When Ga4 Mg4 Sr1 (P4<sub>2</sub>/nmc) is calculated with r²SCAN, the V<sub>zz</sub>(Sr) is -1.44 ×10²¹ V/m², the asymmetry parameter of the electric field gradient at Sr is 0.00, the modulus of the strontium nuclear quadrupole coupling e²Qq/h is 10.6 MHz, the highest-frequency Sr NQR line is 1.77 MHz, the V<sub>zz</sub>(Mg) is 0.66 ×10²¹ V/m² and the asymmetry parameter of the electric field gradient at Mg is 0.28.
We ran HSE06 on electrons in SmCuP2 (I4/mmm) and found that its peak thermoelectric power factor per relaxation time at 600 K is 0.59 ×10¹⁰ W/(m K² s) and its peak thermoelectric power factor per relaxation time at 900 K is 2.9 ×10¹⁰ W/(m K² s).
When the tetragonal SrWO<sub>4</sub>(001)/tetragonal BiOF(001) interface is calculated with r²SCAN+rVV10, the ideal work of separation (W<sub>sep</sub>) is 0.77 J/m², the shortest distance across the interface is 2.68 Å and the dipole potential step across the interface is 0.45 eV.
When Ge1 Ni2 Sr1 (0001) (P6<sub>3</sub>/mmc) (Sr termination above Ni) is calculated with r²SCAN, the E<sub>vac</sub> − E<sub>F</sub> is 3.2 eV.